Calculated properties

| formula | symmetry | case | method | remark | result | experiment |
|---|---|---|---|---|---|---|
| ZnTe | F-43m | +2% uniaxial strain along [111] | DFT (PBEsol) | - | cell length a 6.091 angstrom; density ρ 5.675 g cm⁻³; mean nearest-neighbour distance 2.633 angstrom; minimum distance from Te to its nearest neighbors 2.633 angstrom; maximum first-shell bond length around tellurium 2.652 angstrom; average strain perpendicular to the loading direction -0.361 % | unstrained ZnTe (F-43m): density = 5.6 g/cm³; unstrained ZnTe (zinc blende, F-43m): a = 6.087 Å |
| HfZrO4 | P-4m2 | +1.12% shear strain between [110] and [001] | DFT (PBE) | doubtful | harmonic average of the effective mass of holes over crystal directions 1.309 m0 | - |
| MgCdTe2 | Cm | - | DFT (PBEsol) | - | density ρ 4.811 g cm⁻³; mean nearest-neighbour distance 2.793 angstrom; cell length a 16.90 angstrom; b 4.579 angstrom; cell parameter along the c axis 7.900 angstrom; conventional unit-cell parameter β 117.7 deg | - |
| TaGe3 | I4/mmm | - | r2SCAN meta-GGA | - | volume per atom 17 Å3/atom | - |
| LaPdSn | Imm2 | - | r2SCAN meta-GGA | - | density ρ 8.11 g cm⁻³; atomisation energy per atom 4.74 eV per atom; density of states at the Fermi level 0.47 per eV per atom | - |
| sodium bismuth scandium fluoride Na2Bi2Sc3F17 | P-1 | - | HSE06 hybrid DFT | - | computed minimum direct band gap 6.57 eV | - |
| potassium indium sulfide KInS2 | R-3m | - | HSE06@PBE | - | computed min. direct gap 3.127 eV | - |
| Y-Cu-Sn compound YCuSn | P63mc | - | r2SCAN meta-GGA | - | E_form -0.7 eV per atom | - |
| wurtzite InSb | - | - | PET-OMAD-S+D3(BJ) (machine-learned potential) | - | lowest zone-centre optic mode frequency (negative when imaginary) 26.31 1/cm | - |
| BaMg4SiSb2 | R-3m | - | r2SCAN meta-GGA | - | E_form -0.7 eV per atom | - |
| In2TeS (100) surface | Pmn21 | 4.3 Å film | PET-MAD-S 1.6 (machine-learned potential) | - | surface energy γ 0.2 J m-2 | - |
| rock-salt NbC | - | +0.8% biaxial strain in the (001) plane | PBE+SOC | - | DOS within ~0.2 eV of EF 0.365 states/eV per atom; average band velocity magnitude at EF 8.032 10⁵ m/s | - |
| tin zinc oxide Sn7ZnO8 | Cm | - | rev-vdW-DF2 | - | harmonic average of the effective mass of holes over crystal directions 2.436 m0 | - |
| Rb2CuNiCl6 | I4/mmm | - | r2SCAN+rVV10 | - | density ρ 3.67 g cm⁻³; decomposition energy (negative if stable) 29 meV per atom; atomisation energy per atom 3.37 eV per atom | - |
| CoMnSe3 | Cc | - | r2SCAN meta-GGA | - | density ρ 4.82 g cm⁻³; decomposition energy (negative if stable) 266 meV per atom; atomisation energy per atom 3.42 eV per atom; density of states at the Fermi level 0.45 per eV per atom | - |
| Al2PSb | P-4m2 | -2% uniaxial strain along [100] | DFT (PBEsol) | - | volume per atom 24 Å3/atom | - |